r2SCAN predicts that CoGe2 in C2/m has an average interband contribution to Im(ε) in the 800–2500 nm range of 23. MACE-MPA-0 (machine-learned potential) gives Ag2HgGeSe4 in I-4 a bulk elastic modulus of 41 GPa.